DFT results

## monoclinic RbCdPO4 (P21/m)
r²SCAN+SOC results
VB spin splitting: 0.00 meV
VB spin-splitting coefficient α: 0.00 eV Å
conduction band spin-splitting energy: 0.00 meV
linear spin-splitting coefficient of the conduction band: 0.00 eV Å

## tetragonal BaPtIrGe2 (I-4m2)
r2SCAN meta-GGA results
enthalpy of formation: -0.73 eV atom⁻¹

## orthorhombic AgZn4 (Immm)
r2SCAN meta-GGA results
incompressibility: 94 GPa

## monoclinic ZnMnIn4S8 (Cm), absolute temperature 300 K
r²SCAN+rVV10 results
lattice thermal conductivity: 4.9 W m⁻¹ K⁻¹
κ_lat without phonon-isotope scattering: 4.9 W m⁻¹ K⁻¹
lattice thermal conductivity including grain-boundary scattering (100 nm grains): 3.0 W m⁻¹ K⁻¹
phonon thermal diffusivity Dph: 3.0 mm²/s
constant-volume heat capacity: 1.64 MJ/(m³ K)
heat-capacity-weighted anharmonic phonon linewidth as a percentage of frequency: 2.2

## monoclinic HgIn2Se3 (C2/m)
HSE06 hybrid DFT results
theoretical lowest direct bandgap: 1.95 eV

## orthorhombic MnSnSb2O8 (Cmmm)
r2SCAN meta-GGA results
theoretical band gap with SOC: 0.00 eV

## zinc blende GeSi, substitutional Al on the Ge site, in the growth limit that most favours this defect
r²SCAN with HSE06 band edges results
E_form (EF at midgap): 0.52 eV

## WMoO6 (P-1)
r2SCAN meta-GGA results
elastic shear modulus: 41 GPa
E-modulus: 91 GPa

## orthorhombic LaMg2Ag (Cmcm)
r2SCAN meta-GGA results
size of the Mg NMR quadrupolar coupling CQ: 2.54 MHz
highest zero-field quadrupole resonance frequency of the Mg nuclei: 0.711 MHz
electric field gradient Vzz at Ag: 12.2 ×10²¹ V/m²
asymmetry parameter η of the Ag EFG tensor: 0.02

## monoclinic SrPdIn3Ga (Cm)
r2SCAN meta-GGA results
cell volume per atom: 23.4 Å^3/atom

## BaCaSn (Pnma)
HSE06+SOC results
relaxation-time-normalized electrical conductivity of the undoped crystal at 300 K: 3.7e-05 ×10¹⁸ per Ω m s
relaxation-time-normalized electrical conductivity of the undoped crystal at 600 K: 0.025 ×10¹⁸ per Ω m s
relaxation-time-normalized electrical conductivity of the undoped crystal at 900 K: 0.27 ×10¹⁸ per Ω m s

## tetragonal AgSc2AsSe2 (I-4m2)
BEEF-vdW results
lowest optical phonon frequency at Γ (imaginary shown as negative): 29.76 cm⁻¹